Calculated properties

| formula | symmetry | case | functional | min. optical phonon freq. at Γ (imag. as negative) [cm⁻¹] |
|---|---|---|---|---|
| CoYLa | Immm | +1.6% strain along [100], no Poisson relaxation | PBEsol | 54.98 |